Simulation summary

At the DFT (r2SCAN) level, Sc4AgAu5 (P4/mmm) shows a principal component of the electric field gradient at the silver site of 2.65 ×10²¹ V/m² and an electric field gradient asymmetry η at the silver nucleus of 0.00.